Computed values

Formula  Space group  Method  Result
Ca2 Ge2 Ni1 Ru1  No. 115  HISS  cell volume 117.1 Å³; number of formula units Z 1
PdSi  P213  MACE-MPA-0 (machine-learned potential)  cell volume 113.2 Å³; number of atoms in the cell 8; volume per atom 14.15 Å³
Rb3CoF6  P-1  r²SCAN+U  cell volume (Z = 1) 181.9 Å³; volume per atom 18.19 Å³
Cl6 Cs1 Ge1 Sb1  No. 149  GGA-PBEsol  cell volume 314.1 Å³; number of formula units Z 1
As1 Mn1 P1 V1  No. 156  GGA-PBEsol  cell volume (4 atoms) 53.69 Å³
Al1 Fe1 U1  No. 63  r²SCAN  cell volume (Z = 8) 401.0 Å³; volume per atom 16.71 Å³
O8 Pb1 Sn3  No. 71  r²SCAN  cell volume 301.9 Å³; number of formula units Z 2; volume per atom 12.58 Å³
Ga2 Mg1 N4 Si1  No. 121  PET-MAD-S 1.6 (machine-learned potential)  cell volume 175.6 Å³; number of formula units Z 2